Calculated properties

AgCNS (C2/c, #15) by r²SCAN -> shortest distance from Ag to its first shell of neighbours 2.122 Å, longest distance from Ag to its first shell of neighbours 2.122 Å